| Formula | Symmetry | Method | Result |
|---|---|---|---|
| GaRhTa | P6̄2m, No. 189 | r²SCAN | ρλ along the worst axis 31.5 ×10⁻¹⁶ Ω m² |
| Al₂CoCrIr₂Zr₂ | P4̄m2, No. 115 | r²SCAN | ρλ along the worst axis 110 ×10⁻¹⁶ Ω m²; charge-current spin polarization Pj 33 % |